{"formula": "ScCr2Al4", "sg": "I4/mmm, no. 139", "xc": "r²SCAN", "Curie point temperature [K]": 1010, "magnetic transition temperature (MFA) [K]": 1840, "Curie–Weiss temperature [K]": -992, "spin-wave bandwidth [meV]": 439}